Computed values

Within r2SCAN+rVV10, Y2Te5 in Cmcm, #63 is found to have a mean Bader charge on yttrium atoms of 1.82 e and a mean Bader charge on tellurium atoms of -0.73 e.